r2SCAN run on LaNi₆Sn₆ in Immm finished: ħω_p = 2.95 eV, RMS Fermi velocity = 3.48 ×10⁵ m/s, ρ0λ product = 22.3 ×10⁻¹⁶ Ω m², minimum plasma frequency = 2.49 eV, largest principal plasma frequency = 3.61 eV, resistivity scaling figure of merit ρλ for the best axis = 18.2 ×10⁻¹⁶ Ω m²
r²SCAN+rVV10 run on AgMg(110)/scandium diboride (101̄1) stack finished: work of separation (WoS) = 1.89 J/m², work of adhesion (capped at twice the metal surface energy) = 1.89 J/m², Young–Dupré contact angle = 43 °, interfacial distance = 2.23 Å
r2SCAN run on SrPd2SnBi in P4/nmm finished: real part of the dielectric function at 633 nm = -8.7, ε2 at 633 nm = 8.6
r²SCAN with HSE06 band edges run on KScO₂ in R3̄m, interstitial O, in the growth that favours it most (remark: further charges may be stable) finished: ΔHf (EF = E_VBM + Eg/2) = 2.84 eV
r2SCAN run on Ca₅In₂P₆ in Pbam, at 300 K finished: median phonon group velocity (heat-carrying modes, minimum-κ direction) = 2.3 km s⁻¹, median relaxation time of heat-carrying phonons along the lowest-κ direction = 14 ps
r2SCAN run on AgCuZnGeTe₄ in I4̄ finished: G-modulus = 20 GPa, modulus of elasticity in tension = 54 GPa
r2SCAN run on InTiS₂ in R3̄m finished: volume per atom = 21.3 Å³/atom
PBEsol run on Pd₄SnBi in F4̄3m (remark: without LO-TO splitting) finished: maximum zone-center phonon frequency (no LO-TO splitting) = 283 cm⁻¹
r2SCAN run on cotunnite (PbCl2) in Pnma finished: energy of cohesion = 3.20 eV/atom [measured: cohesive energy 191 kcal/mol (298 K)]
r2SCAN run on AgAlSeS in Cc finished: maximum thickness-shear electromechanical coupling coefficient k² = 5.3 %, maximum e31,f = 0.36 C/m2, maximum piezoelectric energy-harvesting figure of merit (FOM) = 1.8 GPa
r²SCAN+rVV10 run on K2H4TeO6 in C2/c finished: effective mass of electrons in the layer plane = 0.61 mₑ, density of states effective mass for electrons = 0.58 mₑ, CB effective density of states at room temperature = 1.1e+19 cm^-3, spacing of the two lowest CBs = 1.40 eV, hole density-of-states effective mass = 30 mₑ, Nv at room temperature = 4.2e+21 cm^-3
G0W0+BSE run on SbSeCl in P6₃mc, 2D slab, 2 layers finished: Eb^exc of the direct-exciton ground state = 0.335 eV, excitation energy of the lowest-lying bright excitonic state = 1.769 eV
r2SCAN run on ordered MgIn₀.₅Al₀.₅ in Pmmm finished: σ_abs/V for a small spherical nanoparticle in water at λ = 400–700 nm = 5.2 μm²/μm³, σ_abs/V for a small spherical nanoparticle in water at λ = 700–1350 nm = 2.8 μm²/μm³
r2SCAN run on Ti₈Al in I4/mmm finished: magnetic moment = 0.00 μB/atom
PET-OMat-S+D3(BJ) (machine-learned potential) run on MgAgAlSe3 in Cm finished: bulk modulus = 55 GPa
r2SCAN run on Sr₂AgGeSi₂ in Fmmm finished: 3p-projected electron count per Si site in the occupied bands = 3.4, normalized first moment of the occupied Si 3p projected density of states about EF = -2.89 eV